1. NiAgCo3 (Cm): GGA-PBEsol mean distance between the cobalt site and the 12 closest atoms 2.530 Å